| crystal | symmetry | method | result |
|---|---|---|---|
| Sn₂InN | R3̄m | HSE | unit cell volume (hexagonal axes, 12 atoms) 248.4 Å³ |
| Cs2AuInCl6 | P4/mmm | GGA-PBEsol | volume of the conventional unit cell (10 atoms) 285.0 Å³ |